Calculated properties

## WCu2Ni [P4/mmm, No. 123], same cell size and shape as WRu2Ni
DFT (r2SCAN) results
net magnetic moment: 0.72 μB/atom

## TiGe2NbO6 [P1]
DFT (r2SCAN) results
net magnetic moment: 0.00 μB/atom

## YCr6Ge6 [Amm2, No. 38]
DFT (r2SCAN) results
net magnetic moment: 0.00 μB/atom

## Sc2TiAl [I4/mmm, No. 139]
DFT (r2SCAN) results
net magnetic moment: 0.00 μB/atom

## KAuTe [P63/mmc]
r²SCAN+rVV10 results
net magnetic moment: 0.00 μB/atom

## LaRu2C2 [Fddd, No. 70]
DFT (r2SCAN) results
net magnetic moment: 0.00 μB/atom

## ReP2H8Br6 [Fm-3m, No. 225]
r²SCAN+rVV10 results
net magnetic moment: 0.00 μB/atom

## IrV2O7 [I4/mcm, No. 140]
r²SCAN+rVV10 results
remark: the magnetic order is undecided
net magnetic moment: 0.03 μB/atom

## Cu3InBi2 [Cmcm]
r²SCAN+rVV10 results
net magnetic moment: 0.00 μB/atom

## Cu3Nb2Tc2O12 [Pn-3]
r²SCAN+U results
net magnetic moment: 0.16 μB/atom

## Fe4Si [I4/m, No. 87]
DFT (r2SCAN) results
net magnetic moment: 2.01 μB/atom

## Sb2TeSe2 [R-3m]
r²SCAN+rVV10 results
net magnetic moment: 0.00 μB/atom